First-principles data

## Mn2Fe (C2/c)
MACE-MPA-0 (machine-learned potential) results
volume of the unit cell: 127.7 Å³
number of formula units Z: 4
volume per atom: 10.64 Å³

## CdGeBi2 (I-42d, #122)
PET-MAD-S 1.6 (machine-learned potential) results
volume of the unit cell (Z = 4): 559.7 Å³

## Cu8In7GaSe8S8 (C2)
r2SCANh results
volume of the unit cell: 1437 Å³
number of formula units Z: 2

## ZnAuGe2 (Pmn21, #31)
PET-OMAD-S (machine-learned potential) results
remark: doubtful: it relaxed to a cell whose proportions differ from the given one's by over 8%
volume of the unit cell (8 atoms): 142.7 Å³

## Y3IrAl3SnGe (P-6)
r2SCAN results
volume of the unit cell: 186.6 Å³
number of formula units Z: 1
volume per atom: 20.73 Å³

## Ba2CdSeO6 (Fm-3m)
PBEsol+D3(BJ) results
volume of the unit cell (40 atoms): 529.6 Å³
volume per atom: 13.24 Å³

## Sc4Rh7Si6 (Im-3m)
r2SCAN results
volume of the unit cell: 512.4 Å³
number of atoms in the cell: 34

## BaMg9In3 (C2/m, #12)
r2SCAN results
volume of the unit cell (Z = 2): 648.4 Å³

## Ba2CoTaO6 (R3m, #160)
r2SCAN+U results
volume of the unit cell (hexagonal axes, Z = 6): 808.2 Å³

## rock-salt TaC (Fm-3m)
LDA results
volume of the unit cell (8 atoms): 86.63 Å³

## Au5Ag (P-62m, #189)
r2SCAN results
volume of the unit cell (Z = 1): 105.1 Å³

## Cu2Sb-type MnAlGe (P4/nmm, #129)
PET-OMat-S (machine-learned potential) results
volume of the unit cell: 89.17 Å³
number of atoms in the cell: 6

## CuAu-type InCuS2
WC results
volume of the unit cell: 82.99 Å³
number of formula units Z: 1

## rock-salt HfB
LDA results
volume of the unit cell (Z = 4): 107.8 Å³

## NaFe2SbO6 (Pbcm, #57)
r2SCAN+U results
volume of the unit cell (Z = 4): 466.4 Å³

## HgMo3Te2Se4 (P-6m2, #187)
r2SCAN+rVV10 results
volume of the unit cell (10 atoms): 228.8 Å³
volume per atom: 22.88 Å³

## CaSb2 (Cmcm, #63)
PBEsol results
volume of the unit cell (Z = 4): 325.6 Å³

## YMnH8 (I-4m2, #119)
r2SCAN results
volume of the unit cell (20 atoms): 135.0 Å³

## Ga5Al2As5Sb2 (R3m, #160)
PBEsol results
volume of the unit cell (hexagonal axes): 1029 Å³
number of formula units Z: 3

## HfZr2Nb2O10 (R-3m)
SevenNet-0 (machine-learned potential) results
volume of the unit cell (hexagonal axes, Z = 3): 493.3 Å³
volume per atom: 10.96 Å³

## RbKLa2S4 (C2/m)
PBE results
volume of the unit cell: 485.0 Å³
number of formula units Z: 2

## In3Al2BSb6 (P3m1, #156)
r2SCAN results
volume of the unit cell: 365.8 Å³
number of formula units Z: 1

## Ga4NP2As (Pmm2, #25)
PET-MAD-S 1.6 (machine-learned potential) results
volume of the unit cell (8 atoms): 145.7 Å³
volume per atom: 18.21 Å³

## TaFeNi2 (P4/mmm)
PET-OMat-S (machine-learned potential) results
volume of the unit cell (4 atoms): 49.20 Å³

## ScPdIn2 (P4/mmm, #123)
vdW-DF3-opt1 results
volume of the unit cell: 77.76 Å³
number of formula units Z: 1

## MnZr3Se7 (P-3, #147)
r2SCAN+rVV10 results
volume of the unit cell: 537.7 Å³
number of formula units Z: 2

## NaAlTe2 (I4/mcm)
r2SCANh results
volume of the unit cell: 469.0 Å³
number of atoms in the cell: 16

## VCoB3 (Cmcm, #63)
r2SCAN results
volume of the unit cell (20 atoms): 154.0 Å³
volume per atom: 7.700 Å³

## Zn3BeSe4 (R3m, #160)
r2SCAN results
volume of the unit cell (hexagonal axes): 512.6 Å³
number of atoms in the cell: 24

## NbMoPtAl5 (Pmm2, #25)
r2SCAN+SOC results
volume of the unit cell: 122.3 Å³
number of formula units Z: 1

## Ca4H5F3 (P-43m)
PBEsol results
volume of the unit cell (Z = 1): 156.7 Å³

## CdZn3O4 (R-3m)
r2SCAN results
volume of the unit cell (hexagonal axes): 254.1 Å³
number of formula units Z: 3